Q: What does r²SCAN give for ordered Mg0.75Cd0.125Zn0.125O (No. 123)?
A: The specific heat at constant volume at 298 K is 0.694 kJ/(kg K).